Simulation summary

DFT-r2SCAN predicts that Ti4AgAl5 (P4/mmm) has a phonon contribution to the basal-plane electrical resistivity at 300 K of 18.36 μΩ cm, a 300 K lattice-scattering resistivity along c of 46.38 μΩ cm, a λ_e-ph of 0.369 and an electron mean free path at 300 K of 5.610 nm.
DFT-r2SCAN predicts that Cu1 Rh2 (I4/mmm, No. 139) has a phonon contribution to the basal-plane electrical resistivity at 300 K of 14.49 μΩ cm, a 300 K lattice-scattering resistivity along c of 14.16 μΩ cm, a λ_e-ph of 0.479 and an electron mean free path at 300 K of 4.416 nm.
DFT-PBEsol predicts that Cu1 O1 Ti2 Zr1 (I4/mcm, No. 140) (on the lattice of ZrTi2PdO) has a phonon contribution to the basal-plane electrical resistivity at 300 K of 84.73 μΩ cm, a 300 K lattice-scattering resistivity along c of 61.47 μΩ cm, a λ_e-ph of 0.467 and an electron mean free path at 300 K of 2.270 nm.
DFT-r2SCAN gives Ba1 P4 Pd2 (I4/mmm, No. 139) a phonon contribution to the basal-plane electrical resistivity at 300 K of 40.01 μΩ cm, a 300 K lattice-scattering resistivity along c of 82.56 μΩ cm, a λ_e-ph of 0.380 and an electron mean free path at 300 K of 6.950 nm.
DFT-r2SCAN predicts that Ni3 Ti1 Zn2 (P4/mmm, No. 123) has a phonon contribution to the basal-plane electrical resistivity at 300 K of 16.83 μΩ cm, a 300 K lattice-scattering resistivity along c of 13.17 μΩ cm, a λ_e-ph of 0.288 and an electron mean free path at 300 K of 8.968 nm.
DFT-r2SCAN predicts that C1 Nb1 Ru1 V1 (P-6m2, No. 187) has a phonon contribution to the basal-plane electrical resistivity at 300 K of 48.81 μΩ cm, a 300 K lattice-scattering resistivity along c of 110.8 μΩ cm, a λ_e-ph of 1.204 and an electron mean free path at 300 K of 1.887 nm.
When NbN0.75 (alloy) is measured, the resistivity is 109 μΩ cm (300 K). DFT-r2SCAN gives tetragonal Nb4N3 (remark: doubtful) a phonon contribution to the basal-plane electrical resistivity at 300 K of 33.78 μΩ cm, a 300 K lattice-scattering resistivity along c of 42.05 μΩ cm, a λ_e-ph of 0.899 and an electron mean free path at 300 K of 3.347 nm.